DFT results

Task: estimate the DFT-r2SCAN result for Cr2MnS4 [C2/m].
Answer: bulk over shear modulus 1.57, longitudinal sound speed 5.80 km/s, transverse sound speed 3.40 km/s, mean sound speed 3.77 km/s, Debye temperature 433 K and minimum lattice thermal conductivity 1.0 W/(m K)

Task: estimate the r2SCAN+rVV10 result for IrTe6Cl3 [R-3c].
Answer: bulk over shear modulus 3.10, longitudinal sound speed 2.45 km/s, transverse sound speed 1.16 km/s, mean sound speed 1.31 km/s, Debye temperature 126 K and minimum lattice thermal conductivity 0.28 W/(m K)